Calculated properties

1. In2SnO5 (space group Cmcm, #63), In_Sn center, under the most favorable growth conditions for the defect: r²SCAN with HSE06 band edges formation energy with the Fermi level at midgap 1.54 eV
2. MgZnO2 (space group Pmc2_1, #26), Li_Mg center, under the most favorable growth conditions for the defect: r²SCAN with HSE06 band edges (remark: further charges may be stable) formation energy with the Fermi level at midgap 0.70 eV
3. Rh2O3(II)-type Al2O3, C_O center, Wyckoff position 8d at (0.15, 0.39, 0.4), chemical potential limit that minimizes the defect formation energy: r²SCAN with HSE06 band edges formation energy with the Fermi level at midgap 4.87 eV
4. Ca(SCN)2 (space group C2/c, #15), N_S center, reservoirs: phases into which the host would decompose: r²SCAN with HSE06 band edges formation energy with the Fermi level at midgap 0.93 eV
5. RuSe2 (space group Pa-3, #205), I_Se center, under the most favorable growth conditions for the defect: r²SCAN with HSE06 band edges formation energy with the Fermi level at midgap 1.45 eV
6. CoP2 (space group P21/c), As on P's site, site 4e at 0.34 0.63 0.13, in the growth that favours it most: r²SCAN with HSE06 band edges formation energy with the Fermi level at midgap 0.11 eV
7. Mg3ZnO4 (space group Cmmm), Zn vacancy, in the growth that favours it most: r²SCAN with HSE06 band edges formation energy with the Fermi level at midgap 0.88 eV
8. Ag6Mo10O33 (space group P-1), N on O's site, site 2i at 0.19 0.18 0.52, in equilibrium with the phases into which the crystal would decompose: r²SCAN with HSE06 band edges formation energy with the Fermi level at midgap 3.72 eV